DFT results

## La2Ni5C3 (space group P4/mbm)
r2SCAN results
formation energy: -0.32 eV/atom

## indium gallium zinc oxide (space group P2/m), tin substituting for gallium paired with a gallium monovacancy, an ordered alloy
HSE06 results
remark: shallow levels aren't counted
lowest stable charge: -2 e

## LiAlMo2O8 (space group P-1)
r2SCAN results
band edge's slope at 300 K (valence edge at a fixed lattice): 0.92 meV/K
band edge's zero point shift (valence edge at a fixed lattice): 481 meV
band edge's shift at 300 K (valence edge at a fixed lattice): 674 meV

## As3Sr2Zn2 (space group C2/m)
r2SCAN+SOC results
remark: The undoped crystal's own electrons and holes change the coefficient by 10 μV/K or more up to 10¹⁹ per cm³ at 600 K and up to 10¹⁹ at 900 K, and the second set's often at heavier doping and lower temperature too. Those values hang on the gap, and on giving electrons and holes the same relaxation time. r2SCAN usually makes a gap too narrow. HSE06 gives these bands a gap of 0.65 eV
undoped Seebeck coefficient with scattering by density of states (300 K): -369 μV/K
undoped Seebeck coefficient with scattering by density of states (600 K): -80 μV/K
undoped Seebeck coefficient with scattering by density of states (900 K): 12 μV/K

## C6GdN9 (space group Cmcm)
r2SCAN results
mean Bader charge (Gd): 2.30 e
mean Bader charge (C): 1.80 e
mean Bader charge (N): -1.45 e

## BeSnAsP (space group Cc)
r2SCAN results
energy above hull: 5 meV/atom
cohesive energy: 3.60 eV/atom
density: 4.61 g/cm³
formation energy with spin-orbit coupling: -0.270 eV/atom

## ClErO3Se(010) (space group Pnma), 3.5 Å film
HSE06 results
surface ionization energy: 8.02 eV

## CaGe6Rh4 (space group I-42m)
r2SCAN results
formation energy: -0.57 eV/atom

## C19H52Br (space group Pmm2)
r2SCAN+rVV10 results
lowest plasma frequency of any direction: 0.01 eV
highest plasma frequency of any direction: 3.18 eV
plasma frequency along a: 3.18 eV
plasma frequency along b: 0.01 eV
plasma frequency along c: 1.26 eV
root-mean-square Fermi velocity: 7.14 10⁵ m/s

## GeInS3 (space group P-31m), at 300 K
r2SCAN+rVV10 results
lattice thermal conductivity (a): 7.1 W/(m K)
lattice thermal conductivity (b): 7.1 W/(m K)
lattice thermal conductivity (c): 1.9 W/(m K)

## monoclinic indium orthotantalate
DD-RSH-CAM with spin-orbit coupling results
computed band gap: 6.52 eV

## Al3Fe2Ti3 (space group P-62m)
r2SCAN results
shear modulus: 74.6 GPa
Young's modulus: 183 GPa
Poisson ratio: 0.23
density: 4.65 g/cm³
hydrostatic bulk modulus: 112 GPa
universal anisotropy index: 0.06

## As2Ge2O7 (space group P-1)
r2SCAN shifted to the HSE06 gap results
refractive index at 589 nm (at 31° from c): 1.75
refractive index at 589 nm (at 30° from a): 1.77
refractive index at 589 nm (at 42° from b): 1.79

## Bi2CoO8Ru (space group Cmmm), at 600 K
r2SCAN+U results
lattice thermal conductivity: 5.6 W/(m K)
isotopically pure lattice thermal conductivity: 5.6 W/(m K)
lattice thermal conductivity in 100 nm grains: 4.2 W/(m K)
lattice thermal diffusivity: 1.8 mm²/s
isochoric heat capacity: 3.16 MJ/(m³ K)
heat capacity weighted anharmonic linewidth percent of frequency: 4.1

## AgBaF6 (space group P-1)
r2SCAN results
energy above hull: 0.0 meV/atom
cohesive energy: 3.53 eV/atom
density: 5.17 g/cm³

## C26H32N2NiO2S4 (space group P-1)
r2SCAN+rVV10 results
computed least direct gap: 1.80 eV

## Fe2KS3 (space group Cmcm)
r2SCAN results
formation energy: -0.91 eV/atom

## ordered MnCl0.5I2.5 (space group Amm2)
rev-vdW-DF2 results
formation energy: -0.68 eV/atom

## Ag2CdGeS4(101) (space group I-42m), terminated by a half-occupied layer of Cd over S, from the bulk band edges
r2SCAN results
surface electron affinity: 4.71 eV

## Sr5OS4 (space group I4)
r2SCAN+rVV10 results
hole mass (in the ab plane): 0.79 m_e
hole mass (along c): 2.6 m_e

## S3Se2Sn3Te (space group P3m1)
rev-vdW-DF2 results
density of states within about 0.2 eV of the Fermi level: 0.224 states/eV per atom

## BaCuMg2S4 (space group Cmcm)
r2SCAN results
permittivity at 633 nm (ε1): 3.1
permittivity at 633 nm (ε2): 1.7

## La2CoFeO6 (space group R-3)
r2SCAN+U and HSE06 results
electronic permittivity: 5.73
ionic permittivity: 21.3
refractive index: 2.39
birefringence: 0.052
reflectance below the gap: 0.169
electronic polarisability: 16.9 Å³ per formula unit

## Br6In5Na (space group C2/m)
r2SCAN+rVV10 results
electron mass (at 4° from [10−1]): 0.25 m_e
electron mass (along b): 0.59 m_e
electron mass (at 2° from [101]): 1.2 m_e